DFT results

DFT (r2SCAN) predicts that NiRh4Ga3 (Pmmm) has a color coordinate L* of 79, an a* coordinate in CIELAB color space of 0.00, a color parameter b* of 4 and a C*_ab of 4.
DFT (r2SCAN) predicts that Y2Ru4Ge3P (P4mm) has a color coordinate L* of 72, an a* coordinate in CIELAB color space of -3, a color parameter b* of 6 and a C*_ab of 7.